| formula | symmetry | case | theory | result |
|---|---|---|---|---|
| Co₁₀Mn₄Si₅V | #166 | - | r2SCAN meta-GGA | energy above hull 0.0 meV/atom; cohesive energy 4.90 eV/atom; states at Fermi level 0.26 per eV per atom; unenhanced Sommerfeld coefficient 12.0 mJ/(mol K²); density 7.57 g/cm³ |
| Ta2Ni2Pt | P4/mbm | - | r2SCAN meta-GGA | energy above hull 23 meV/atom; cohesive energy 6.63 eV/atom; states at Fermi level 0.58 per eV per atom; unenhanced Sommerfeld coefficient 6.90 mJ/(mol K²); density 15.71 g/cm³; formation energy with spin-orbit coupling -0.457 eV/atom |
| Zr5Si2Sb | I4/mcm | - | r2SCAN meta-GGA | energy above hull 0.0 meV/atom; cohesive energy 5.94 eV/atom; states at Fermi level 0.81 per eV per atom; unenhanced Sommerfeld coefficient 15.36 mJ/(mol K²); density 6.51 g/cm³; formation energy with spin-orbit coupling -0.896 eV/atom |
| ordered Zr₀.₂₅Ti₀.₇₅Te₂ | #166 | - | r²SCAN+rVV10 | energy above hull 24 meV/atom; cohesive energy 4.26 eV/atom; states at Fermi level 0.37 per eV per atom; unenhanced Sommerfeld coefficient 2.58 mJ/(mol K²); density 5.95 g/cm³; formation energy with spin-orbit coupling -0.859 eV/atom |
| AgLaMg₆ | #166 | - | r2SCAN meta-GGA | energy above hull 84 meV/atom; cohesive energy 2.20 eV/atom; states at Fermi level 0.48 per eV per atom; unenhanced Sommerfeld coefficient 9.04 mJ/(mol K²); density 3.37 g/cm³ |
| calcium orthogermanate (Ca2GeO4) | #14 | - | r2SCAN meta-GGA | vibrational entropy (50 K) 7.7 J/(mol K); vibrational entropy (100 K) 34.3 J/(mol K); vibrational entropy (200 K) 94.5 J/(mol K); vibrational entropy (298 K) 144.2 J/(mol K); vibrational entropy (600 K) 249.9 J/(mol K); vibrational entropy (1000 K) 334.6 J/(mol K) |
| sodium thioarsenite (Na3AsS3) | #198 | - | r2SCAN meta-GGA | vibrational entropy (50 K) 27.3 J/(mol K); vibrational entropy (100 K) 84.7 J/(mol K); vibrational entropy (200 K) 177.1 J/(mol K); vibrational entropy (298 K) 240.1 J/(mol K); vibrational entropy (600 K) 357.7 J/(mol K); vibrational entropy (1000 K) 445.9 J/(mol K) |
| BGaPt₃ | #155 | - | r2SCAN meta-GGA | energy above hull 10 meV/atom; cohesive energy 5.66 eV/atom; states at Fermi level 0.23 per eV per atom; unenhanced Sommerfeld coefficient 2.70 mJ/(mol K²); density 15.08 g/cm³; formation energy with spin-orbit coupling -0.412 eV/atom |
| Y4AsTe2Se | P2/m | - | r²SCAN+rVV10 | energy above hull 18 meV/atom; cohesive energy 5.32 eV/atom; states at Fermi level 0.37 per eV per atom; unenhanced Sommerfeld coefficient 6.96 mJ/(mol K²); density 5.99 g/cm³; formation energy with spin-orbit coupling -1.796 eV/atom |
| MnIr4Al5 | P4/mmm | on the lattice of MnCo4Al5 | PBEsol+DMFT | electronic heat capacity coefficient γ 21.15 mJ/(mol K²) |
| GeNbTa₂ | #63 | - | r2SCAN meta-GGA | energy above hull 56 meV/atom; cohesive energy 6.86 eV/atom; states at Fermi level 0.46 per eV per atom; unenhanced Sommerfeld coefficient 4.32 mJ/(mol K²); density 12.54 g/cm³; formation energy with spin-orbit coupling -0.307 eV/atom |
| CuNi₂Zn | #123 | - | r2SCAN meta-GGA | energy above hull 30 meV/atom; cohesive energy 3.76 eV/atom; states at Fermi level 0.59 per eV per atom; unenhanced Sommerfeld coefficient 5.60 mJ/(mol K²); density 9.12 g/cm³ |